Sr$_2$FeH$_6$ in Fm$\bar{3}$m, #225; r2SCAN meta-GGA; net moment 0.00 μB/formula unit
Ba2SrUO6 in R-3; r2SCAN meta-GGA; magnetic moment per formula unit 0.00 μB
Mg$_3$Fe$_2$SnS$_8$ in R$\bar{3}$m, #166; r2SCAN meta-GGA; magnetic moment 0.00 μB per formula unit
ScZr$_{30}$Sn$_{18}$Si$_5$ in R$\bar{3}$m, #166; r2SCAN meta-GGA; M$_{tot}$ 0.00 μB per formula unit
Ca$_4$Ga$_3$Te in Cmcm, #63; r2SCAN meta-GGA; magnetic moment 0.00 μB/formula unit
Sr$_2$CaCu$_6$(BO$_3$)$_6$ in C2, #5; r2SCAN+U; net magnetic moment 0.00 μB per formula unit
Fr$_3$FeF$_6$ in Fm$\bar{3}$m, #225; sX-LDA (remark: other calculations of this phase find no net moment); net magnetic moment 5.0 μB per formula unit
BC$_9$N$_2$ in Pm, #6; r2SCAN+rVV10; magnetic moment 0.17 μB per formula unit
TiMoTaO$_6$ in P$\bar{3}$1c, #163; GGA-PBEsol (remark: other calculations of this phase find no net moment); total spin moment per formula unit 2.95 μB
TiAgF$_6$ in P$\bar{1}$, #2; r2SCAN meta-GGA (remark: other calculations of this phase find no net moment); net moment per formula unit 1.00 μB
TiWCo$_4$ in F$\bar{4}$3m, #216; WC; total magnetic moment per formula unit 0.00 μB
Mg$_2$Hg$_7$ in P$\bar{3}$m1, #164; r2SCAN meta-GGA; total magnetic moment 0.00 μB per formula unit
AlTa$_3$O$_9$ in C2/c, #15; r2SCAN meta-GGA; magnetic moment per formula unit 0.00 μB
VSn3Se8 in P-3m1; r2SCAN+D3(BJ) (remark: another spin order may be lower); magnetic moment 1.43 μB/formula unit
ZnInSbTe in R3m, #160; r2SCAN+rVV10; magnetic moment 0.00 μB/formula unit
CoFe$_7$ in Fm$\bar{3}$m, #225; r2SCAN meta-GGA (remark: doubtful; another spin order may be lower); M$_{tot}$ 21.36 μB per formula unit
RuCo$_4$Ni$_3$ in Pmmm, #47; DFT-LDA (remark: another spin order may be lower); net moment 6.55 μB/formula unit
Y$_2$Co$_3$Al in R$\bar{3}$m, #166; r2SCAN meta-GGA; net magnetic moment 3.94 μB per formula unit
CoMnF$_4$ in P2, #3; r2SCAN+U; net moment 4.00 μB/formula unit
Li$_5$Cr$_9$O$_{14}$ in Pm, #6; r2SCAN+U (remark: the magnetic order is undecided); M$_{tot}$ 2.95 μB per formula unit
Pd$_9$PtAg$_2$ in P4/mmm, #123; r2SCAN meta-GGA; total spin moment 2.62 μB per formula unit
YMnAl$_2$ in Cmcm, #63; HSE06 hybrid DFT; total magnetic moment per formula unit 3.59 Bohr magnetons
TcAl4ZnSe8 in P-4; r2SCAN+rVV10; total magnetic moment 0.00 μB/formula unit
Sr$_2$WMoO$_6$ in Fm$\bar{3}$m, #225; r2SCAN meta-GGA (remark: another spin order may be lower); total magnetic moment 1.99 μB/formula unit
AgCu$_3$S$_8$ in C2/m, #12; r2SCAN+rVV10; magnetic moment 0.00 μB per formula unit
CoAl in P-3m1; GGA-PBE; total magnetic moment 0.00 μB per formula unit
CsTlPaBr6 in P-31c; r2SCAN+rVV10; net moment per formula unit 1.00 μB
lithium metahafnate in C2/c, #15; r2SCAN meta-GGA; net moment per formula unit 0.00 μB
Hf$_2$VRu$_3$ in P$\bar{3}$m1, #164; r2SCAN meta-GGA; net moment 0.00 μB/formula unit
Mg(BrO$_3$)$_2$·H$_2$O in P2$_1$/c, #14; r2SCAN0; total spin moment per formula unit 0.00 μB
YInAl2O6 in Pmc21; r2SCAN meta-GGA; net magnetic moment 0.00 μB per formula unit
MgHgTe2 in P3m1; r2SCAN+rVV10; net magnetic moment 0.00 μB/formula unit